Q: What does r2SCAN meta-GGA give for KY(CO3)2 in No. 15?
A: The rigidity modulus is 27 GPa and the modulus of elasticity is 70 GPa.

Q: What does r2SCAN meta-GGA give for La2HfIn9 in No. 123?
A: The rigidity modulus is 29.2 GPa, the modulus of elasticity is 75.7 GPa, the Poisson's ratio (μ) is 0.29, the density is 8.12 g/cc, the inverse volume compressibility is 61.4 GPa and the universal anisotropic index is 0.04.

Q: What does r2SCAN meta-GGA give for ZrCrFe in Cmcm?
A: The rigidity modulus is 64 GPa and the modulus of elasticity is 156 GPa.

Task: estimate the DFT (PBEsol) result for C11b MoGe2.
Answer: rigidity modulus 146 GPa and modulus of elasticity 345 GPa

Task: estimate the r2SCAN meta-GGA result for Ca2Pd2Ag in No. 71.
Answer: rigidity modulus 24 GPa and modulus of elasticity 65 GPa

Task: estimate the r2SCAN meta-GGA result for Y3Cu2Ga in No. 123.
Answer: rigidity modulus 36.8 GPa, modulus of elasticity 94.5 GPa, Poisson's ratio (μ) 0.28, density 5.98 g/cc, inverse volume compressibility 73.0 GPa and universal anisotropic index 0.09

Q: What does r2SCAN meta-GGA give for LaRh2Cu3 in P6/mmm?
A: The rigidity modulus is 37.2 GPa, the modulus of elasticity is 102 GPa, the Poisson's ratio (μ) is 0.37, the density is 9.27 g/cc, the inverse volume compressibility is 134 GPa and the universal anisotropic index is 1.6.

Q: What does r2SCAN meta-GGA give for Co2Ni9Zn in P4/mmm?
A: The rigidity modulus is 96.2 GPa, the modulus of elasticity is 250 GPa, the Poisson's ratio (μ) is 0.30, the density is 9.17 g/cc, the inverse volume compressibility is 208 GPa and the universal anisotropic index is 1.2.

Task: estimate the r2SCAN meta-GGA result for MgGa2GeN4 in No. 121.
Answer: rigidity modulus 101 GPa, modulus of elasticity 254 GPa, Poisson's ratio (μ) 0.27, density 5.27 g/cc, inverse volume compressibility 181 GPa and universal anisotropic index 1.2

Task: estimate the r2SCAN meta-GGA result for Lu3Cu3Ga8 in No. 71.
Answer: rigidity modulus 53 GPa and modulus of elasticity 135 GPa

Task: estimate the r2SCAN+rVV10 result for C18H20N2NiO4 in No. 2.
Answer: rigidity modulus 5.6 GPa, modulus of elasticity 14.9 GPa, Poisson's ratio (μ) 0.33, density 1.69 g/cc, inverse volume compressibility 13.6 GPa and universal anisotropic index 3.7

Task: estimate the r2SCAN meta-GGA result for Hf2Al3 in No. 43.
Answer: rigidity modulus 74.9 GPa, modulus of elasticity 187 GPa, Poisson's ratio (μ) 0.25, density 8.10 g/cc, inverse volume compressibility 122 GPa and universal anisotropic index 0.36
In the lab, it shows a density of 8.036 g/cm³ (X-ray).

Task: estimate the r2SCAN+U result for Sr5Fe4MoO15 in No. 12.
Answer: rigidity modulus 86.1 GPa, modulus of elasticity 219 GPa, Poisson's ratio (μ) 0.27, density 5.56 g/cc, inverse volume compressibility 161 GPa and universal anisotropic index 0.25

Task: estimate the r2SCAN meta-GGA result for Zr2Sn3Si in No. 51.
Answer: rigidity modulus 56 GPa and modulus of elasticity 141 GPa

Q: What does r2SCAN meta-GGA give for Sc5HfRh4 in No. 123?
A: The rigidity modulus is 53.6 GPa, the modulus of elasticity is 141 GPa, the Poisson's ratio (μ) is 0.31, the density is 7.58 g/cc, the inverse volume compressibility is 124 GPa and the universal anisotropic index is 0.06.

Q: What does r2SCAN+U+rVV10 give for MnVOF5·4H2O in P21?
A: The rigidity modulus is 18 GPa and the modulus of elasticity is 42 GPa.